Calculations on tetragonal SnBi in I-4m2, no. 119 with PBE yield a cell volume V of 126.6 Å³, a number of formula units Z of 2 and a volume per atom of 31.66 Å³.
With PBE+U, we obtain for V7MnO12F4 in Amm2 a cell volume V of 542.9 Å³ and a number of formula units Z of 2.